DFT results

We ran hybrid DFT (HSE06) on TiNF in P4/nmm and found that its calculated minimum direct band gap is 2.24 eV and its calculated E_gap with SO coupling is 1.52 eV.
When the Ti_In defect in InP (growth conditions most conducive to defect formation) is calculated with r2SCAN+rVV10 with HSE06 band edges, the formation energy (E_F = E_g/2) is 1.71 eV.